{"formula": "SrAl2C2", "sg": "P-3m1", "case": "+0.8% biaxial strain in the (0001) plane", "xc": "WC", "volume [Å³ per atom]": 14.3}
{"formula": "Y3Mg2Rh3Zn", "sg": "Amm2", "xc": "DFT-r2SCAN", "volume [Å³ per atom]": 19.9}
{"formula": "MnP2Se2", "sg": "P-3m1", "xc": "r²SCAN+rVV10", "remark": "doubtful: it relaxed to a cell whose proportions differ from the given one's by over 8%", "volume [Å³ per atom]": 21.4}
{"formula": "Bi3Nb12WO36", "sg": "P1", "xc": "DFT-r2SCAN", "volume [Å³ per atom]": 12.9}